- hexagonal chromium mononitride (space group P-6m2, hexagonal): r²SCAN Vzz(Cr) 1.93 ×10²¹ V/m², (Vxx − Vyy)/Vzz at the Cr site 0.84, modulus of the chromium nuclear quadrupole coupling e²Qq/h 7.01 MHz, highest nuclear quadrupole resonance frequency of chromium 3.90 MHz, Vzz(N) 0.17 ×10²¹ V/m², (Vxx − Vyy)/Vzz at the N site 0.91
- tetragonal LaNiSi (space group I41md, tetragonal): r²SCAN (remark: without LO-TO splitting) highest Γ-point phonon frequency 302 cm-1
- Sr2Ni2As2N (space group C2/m), +2% uniaxial strain along [001], other dimensions held: PBEsol calculated bandgap 0.0 eV
- Ir2MgAl (space group P4/mmm): BLYP softest optical mode frequency at q = 0 (negative if unstable) 98.81 cm-1